AlO6TeY (P312, #149) by DFT-PBEsol -> αK_T (PBEsol, 300 K) 2.31 MPa/K
Nb4SnB2S (P-6m2) by DFT-PBEsol -> αK_T (PBEsol, 300 K) 3.38 MPa/K